Simulation summary

| Compound | Space group | System | measured | Method | Remark | Result |
|---|---|---|---|---|---|---|
| Hf3O3N2 | Cm | - | - | r²SCAN | signs depend on the cell's orientation | second-order non-linear optical coefficient d13 4.08 pm/V; second-order non-linear optical coefficient d11 -2.60 pm/V; second-order non-linear optical coefficient d12 -2.54 pm/V; second-order non-linear optical coefficient d32 -2.35 pm/V; second-order non-linear optical coefficient d33 1.96 pm/V; second-order non-linear optical coefficient d31 0.53 pm/V |
| PbS | Pnma, no. 62 | (100) facet | PbS (Fm-3m): surface ionisation energy = 5 eV (photoemission threshold) | r2SCAN+rVV10 | - | surface ionization potential (IP) 4.67 eV |
| MgAu8In2 | Immm, no. 71 | - | - | r²SCAN | - | V_zz at the Mg nucleus 0.35 ×10²¹ V/m²; η_Q(Mg) 0.32; magnitude of e²qQ/h at the Mg site 1.67 MHz; frequency of the uppermost Mg NQR line 0.493 MHz; V_zz at the In nucleus -7.18 ×10²¹ V/m²; η_Q(In) 0.15 |
| C12H20N2O2S | P21, no. 4 | - | - | r2SCAN+rVV10 | - | ΔE_hull 127 meV per atom; cohesive energy of the solid 4.49 eV/atom; density 1.27 g/cm3 |
| ZrTa2Nb6 | C2/m | - | - | r²SCAN | - | Bader partial charge averaged over Zr sites 0.91 e; Bader partial charge averaged over Ta sites -0.30 e; Bader partial charge averaged over Nb sites -0.05 e |
| NbRuRhPt | Pmmm, no. 47 | - | - | PET-OMAD-S (machine-learned potential) | without LO-TO splitting | top zone-centre optical mode 205 cm-1 |
| dihafnium silicide/silicon (111) Schottky contact, with interfacial F | - | - | - | r²SCAN | - | interfacial energy -0.23 J/m2 |
| HgAl4Sb4S | R3m, no. 160 | - | - | HSE06 | - | calculated band gap 1.00 eV |
| Sc8GaTe3 | Pm, no. 6 | - | - | r²SCAN | - | magnetization M 0.02 μB per atom |
| TaRh2Zn | P4/mmm, no. 123 | - | - | vdW-DF2 | - | formation enthalpy -0.46 eV/atom |
| ordered K1.5Li1.5As | R-3m, no. 166 | - | - | r2SCAN+rVV10 | - | average volume per atom 27.9 A^3/atom |
| monoclinic HfO2 | P21/c, no. 14 | fluorine interstitial | - | HSE06 | F_i(+1) can rearrange into a lower defect; the host may rearrange around F_i(0); F_i can rearrange into a lower defect | ε(+/0) − E_v 0.52 eV; donor ionization energy (+/0) 5.17 eV |